Calculated properties

Hf$_{0.52}$Ti$_{0.27}$Al$_{0.11}$La$_{0.1}$O$_{1.895}$ glass / r2SCAN with HSE06's shift (remark: a learned potential made the glass) / computed Tauc gap energy E$_{T}$ 4.47 eV / n(633 nm) 2.089
amorphous Zr58La25Hf17 oxide / r2SCAN with HSE06's shift (remark: a learned potential made the glass) / computed Tauc gap energy E$_{T}$ 5.176 eV / n(633 nm) 2.127
Ge$_{49}$Sb$_{20}$Se$_{31}$ glass / r2SCAN with HSE06's shift (remark: a learned potential made the glass; this method failed a lab check: Tauc gap, between like materials) / computed Tauc gap energy E$_{T}$ 0.470 eV
Zr$_{0.72}$Lu$_{0.15}$Si$_{0.13}$O$_{1.925}$ glass / r2SCAN with HSE06's shift (remark: a learned potential made the glass) / computed Tauc gap energy E$_{T}$ 5.191 eV / n(633 nm) 2.067